Formula, Symmetry, Method, Result
CsZnTaTe4, "I-4, #82", r²SCAN, volume of the unit cell 546.6 Å³; number of formula units Z 2
SrGeO3, R32, PBE, "volume of the unit cell (hexagonal axes, Z = 6) 395.3 Å³; volume per atom 13.18 Å³"
In6As2Se5S, "P1, #1", r2SCAN+rVV10, volume of the unit cell (14 atoms) 406.3 Å³; volume per atom 29.02 Å³
Nb2PI2, "P-3m1, #164", r2SCAN+rVV10, volume of the unit cell (5 atoms) 126.9 Å³; volume per atom 25.37 Å³
Ba8Mg2Au, C2/m, r²SCAN, volume of the unit cell 1065 Å³; number of formula units Z 2
ZrZnGe2, P4/nmm, HSE06, volume of the unit cell (8 atoms) 137.3 Å³
ZrTiC, "C2/m, #12", r²SCAN, volume of the unit cell (12 atoms) 182.9 Å³
RbTaS3, "Pnma, #62", r2SCAN+rVV10, volume of the unit cell 490.4 Å³; number of atoms in the cell 20
BeSe2, "Pnnm, #58", optB86b-vdW, volume of the unit cell (6 atoms) 106.5 Å³; volume per atom 17.75 Å³
MgAg5Ga6, C2/m, r²SCAN, volume of the unit cell 413.9 Å³; number of atoms in the cell 24
SrAl2S2Se2, Cccm, r2SCAN+D4, volume of the unit cell 700.6 Å³; number of formula units Z 4
YSc4S6, "Cmcm, #63", r²SCAN, volume of the unit cell 847.4 Å³; number of atoms in the cell 44; volume per atom 19.26 Å³
WVN2, "P-6, #174", r²SCAN, volume of the unit cell (Z = 3) 112.4 Å³; volume per atom 9.367 Å³
Cu4Si, "P213, #198", r²SCAN, volume of the unit cell (Z = 4) 234.0 Å³
In4Pa2O11, "P2, #3", r²SCAN, volume of the unit cell 222.0 Å³; number of formula units Z 1
K3NaC4N4, "Fmm2, #42", LDA, volume of the unit cell 900.0 Å³; number of formula units Z 4
HfB (hafnium monoboride), "Cmcm, #63", r²SCAN, volume of the unit cell (8 atoms) 103.2 Å³
TaWTiN3, "Cm, #8", CHGNet 0.3.0 (machine-learned potential), volume of the unit cell (Z = 2) 125.2 Å³
Cs2CrF6, Fm-3m, SevenNet-l3i5 (machine-learned potential), volume of the unit cell 773.4 Å³; number of atoms in the cell 36; volume per atom 21.48 Å³
TaNi2Si2, "I4/mmm, #139", WC, volume of the unit cell (10 atoms) 127.2 Å³; volume per atom 12.72 Å³
L12 CrPt3, "Pm-3m, #221", rev-vdW-DF2, volume of the unit cell 59.00 Å³; number of formula units Z 1
Hf5Al4, "P63/mcm, #193", r2SCAN+D3(BJ)-ATM, volume of the unit cell (Z = 2) 340.4 Å³; volume per atom 18.91 Å³
Ga3Al3N4As2, "P3m1, #156", MACE-MPA-0 (machine-learned potential), volume of the unit cell (12 atoms) 170.8 Å³
BaNiPH, "P4/mmm, #123", r²SCAN, volume of the unit cell (Z = 4) 298.1 Å³; volume per atom 18.63 Å³
Hf4LiCu, "Cmmm, #65", r²SCAN, volume of the unit cell 228.0 Å³; number of atoms in the cell 12
La3PdAl3Si2, "P-62m, #189", LAK, volume of the unit cell (9 atoms) 205.9 Å³
Ti3Ru, "Fm-3m, #225", PBEsol, volume of the unit cell 240.6 Å³; number of atoms in the cell 16
MgRh4Al3, Im-3m, r²SCAN, volume of the unit cell (Z = 2) 215.0 Å³
LiSnS3, "P4mm, #99", PBE, volume of the unit cell (Z = 1) 127.6 Å³
CaLaMgTaO6, "P21, #4", r2SCANh, volume of the unit cell (Z = 2) 245.4 Å³; volume per atom 12.27 Å³
MoN (molybdenum mononitride), "P-43m, #215", r²SCAN, volume of the unit cell 81.20 Å³; number of formula units Z 4
Nb3W3Al2, "R32, #155", PBEsol, "volume of the unit cell (hexagonal axes, 24 atoms) 385.1 Å³"